Calculated properties

| Formula | Space group | System | Theory | Remark | Result |
|---|---|---|---|---|---|
| witherite (barium carbonate) | - | Cl_O, site 4c at 0.09 0.25 0.6 | r²SCAN with HSE06 band edges | - | zero-phonon line (ZPL) for electron capture at q = +1 3.34 eV; classical electron capture barrier ΔE_b (initial charge +1) 0.04 eV |
| MnGa2O4 | Fd-3m | - | PBEsol+DMFT | not the ground state | largest paramagnetic-state d-shell local moment at long times 4.837 μ_B; maximum instantaneous local moment of a d shell 4.854 μ_B |
| rhombohedral MgCd3STe3 | R3m, no. 160 | - | GGA-PBEsol | - | harmonic average of the effective mass of holes over crystal directions 0.184 m₀; Hill-averaged shear modulus G_H 13.62 GPa; Hill-averaged Young's modulus 36.96 GPa; elastic stiffness coefficient c11 65.25 GPa; elastic stiffness coefficient c12 32.99 GPa |
| orthorhombic Ca4PtGa3 | Pmm2, no. 25 | - | r²SCAN | - | Drude plasma energy ħΩ_p 3.42 eV; r.m.s. Fermi speed 4.48 ×10⁵ m/s; ρλ 20.6 ×10⁻¹⁶ Ω m²; lowest free-carrier plasma energy 1.83 eV; ω_p,max 4.51 eV; ρ_0λ along the best axis 12.8 ×10⁻¹⁶ Ω m² |
| monoclinic La6Ir3Se | P21/m, no. 11 | - | r²SCAN | - | orbital-resolved DOS at E_F for La 5d (eV⁻¹ per La atom) 0.67; orbital-resolved DOS at E_F for La 4f (eV⁻¹ per La atom) 0.064; orbital-resolved DOS at E_F for Ir 5d (eV⁻¹ per Ir atom) 0.093; orbital-resolved DOS at E_F for Se 4p (eV⁻¹ per Se atom) 0.071 |
| (10-10)-oriented hexagonal TiMoC2 surface | P63/mmc, no. 194 | - | r²SCAN | - | surface energy γ 2.9 J m-2 |
| double perovskite La2MgGeO6 | - | Zr_La | r²SCAN with HSE06 band edges | - | no-phonon line energy for hole trapping by the defect in charge state 0 4.96 eV; E_rel (h⁺ capture at q = 0) 1.07 eV; mean phonon energy E_ph for capture of a hole by the 0 charge state 60 meV; lower-bound estimate of the Huang–Rhys parameter S for hole trapping in charge state 0 17.7; classical hole capture barrier from the configuration coordinate diagram (initial charge 0) 3.54 eV; PL band maximum ħω_max for radiative capture of a VBM hole in charge state 0 3.89 eV |
| orthorhombic Mo2RhNi5 | Amm2, no. 38 | - | HSE | doubtful: it includes the strain energy of another functional's geometry | ΔH_f 0.1 eV per atom |
| tetragonal BiCuOS (bismuth copper oxysulfide) | P4/nmm, no. 129 | - | r²SCAN | - | zz component of the S electric-field-gradient tensor in its principal axis system -0.173 ×10²¹ V/m²; S quadrupolar asymmetry parameter η_Q 0.00; magnitude of the S quadrupole coupling constant 0.290 MHz; highest pure quadrupole resonance frequency of sulfur 0.145 MHz |
| tetragonal CaNiSn | P4/nmm, no. 129 | -2% uniaxial strain along [001] | HLE17 | - | computed energy gap 0.0 eV |
| orthorhombic ZrAuSb2 | Amm2, no. 38 | - | r²SCAN | - | bulk resistivity times mean free path along the axis where the product is largest 13.5 ×10⁻¹⁶ Ω m² |
| cubic Zn3Ga8 | Pm-3m, no. 221 | - | r²SCAN | - | imaginary dielectric function ε_2 (interband only) at 0.5 eV 146; imaginary dielectric function ε_2 (interband only) at 0.75 eV 116; imaginary dielectric function ε_2 (interband only) at 1 eV 65; imaginary dielectric function ε_2 (interband only) at 1.25 eV 68; imaginary dielectric function ε_2 (interband only) at 1.5 eV 45; imaginary dielectric function ε_2 (interband only) at 2 eV 23 |
| monoclinic AuSbO3 | C2/m, no. 12 | - | r²SCAN+SOC | The undoped crystal's own electrons and holes change the coefficient by 10 μV/K or more up to 10²⁰ per cm³ at 300 K, up to 10²⁰ at 600 K and up to 10²¹ at 900 K, and the second set's often at heavier doping and lower temperature too. Those values, of which some even have their sign reversed, hang on the overlap, and on giving electrons and holes the same relaxation time. r2SCAN can close a real gap. HSE06 gives these bands a gap of 0.44 eV | electrical conductivity per relaxation time σ/τ of the undoped material in its most conductive direction at 300 K 5.3 ×10¹⁸ per Ω m s; electrical conductivity per relaxation time σ/τ of the undoped material in its most conductive direction at 600 K 9.2 ×10¹⁸ per Ω m s; electrical conductivity per relaxation time σ/τ of the undoped material in its most conductive direction at 900 K 13 ×10¹⁸ per Ω m s; undoped σ/τ along the second-best conducting axis at 300 K 3.9 ×10¹⁸ per Ω m s; undoped σ/τ along the second-best conducting axis at 600 K 7.1 ×10¹⁸ per Ω m s; undoped σ/τ along the second-best conducting axis at 900 K 10 ×10¹⁸ per Ω m s |
| ε-Cu3Sn | Cmcm, no. 63 | - | r²SCAN | metallic, and in good metals electrons carry most of the heat | B/G 2.72; compressional wave velocity 4.50 km/s; speed of sound (transverse waves) 2.23 km/s; mean sound speed 2.51 km/s; θ_Debye 309 K; minimal lattice thermal conductivity (k_min) 0.86 W/m-K |
| hexagonal Y3CuSnS7 | P63, no. 173 | at 600 K | r²SCAN | - | κ_lat (a axis) 0.70 W/m-K; b-direction phonon thermal conductivity k_ph 0.70 W/m-K; κ_lat (c axis) 0.80 W/m-K |
| spinel cobalt rhodium oxide | - | at 300 K | r²SCAN+U | - | median MFP of heat-carrying phonons 200 nm; thermal-conductivity-weighted median phonon group velocity 3.2 km/s; κ-weighted median phonon relaxation time 47 ps |
| orthorhombic Mg5HfPd6 | Immm, no. 71 | - | r²SCAN | - | bulk resistivity times mean free path along the axis where the product is largest 15.0 ×10⁻¹⁶ Ω m² |
| orthorhombic Ag2CdGeS4 | Pmn21, no. 31 | electron carriers | HSE06+SOC | - | S (300 K, doping 1e+18 cm⁻³) -282 μV K⁻¹; S (300 K, doping 1e+19 cm⁻³) -113 μV K⁻¹; S (300 K, doping 1e+20 cm⁻³) -30 μV K⁻¹ |
| monoclinic Mg6SeS5 | C2/m, no. 12 | S_i, in the growth that favours it most | r²SCAN with HSE06 band edges | further charges may be stable | formation energy ΔE_f with the Fermi level at the center of the bandgap 2.55 eV |
| monoclinic Ca3In3Al | C2/m, no. 12 | - | r²SCAN | - | bulk resistivity times mean free path along the axis where the product is largest 44.3 ×10⁻¹⁶ Ω m² |
| tetragonal CaNiN (calcium nickel nitride) | P42/mmc, no. 131 | - | WC | - | lowest q = 0 optical phonon frequency ν_opt (minus sign if imaginary) 116.4 1/cm |
| rhombohedral GeSe (germanium(II) selenide) | R-3m, no. 166 | at 300 K | r²SCAN+rVV10 | - | κ_L along a in a single 100 nm grain 5.5 W/m-K; single-grain lattice thermal conductivity κ_l (b axis, 100 nm grain) 5.5 W/m-K; κ_L ∥ c (within one 100 nm grain) 0.52 W/m-K |
| ZnS(110) with a Ta3Sn overlayer | - | - | r²SCAN | - | interfacial energy σ 0.56 J m-2 |
| orthorhombic Ho2ZrS5 | Pnma, no. 62 | - | r²SCAN shifted to the HSE06 gap | 4f levels left out | computed energy difference ΔE (absorption onset minus band gap) 0.47 eV; direct absorption edge (α = 10 μm⁻¹) 3.02 eV; 589 nm absorption coefficient due to k-conserving transitions 0.080 per μm; photovoltaic efficiency limit of a 0.5 μm film from direct optical transitions 10.8 % |